ordered Hg0.2Cd0.8Te in R3m by r2SCAN+rVV10 => ab-plane hole mass 0.54 m_0, hole eff. mass (c direction) 4.0 m_0
Tl3YSb2S6 in C2/m by r2SCAN+rVV10 => hole effective mass at 8° from the a axis 0.56 m_0, hole effective mass at 8° from the normal to the ab plane 1.0 m_0, effective mass of holes in the b direction 1.1 m_0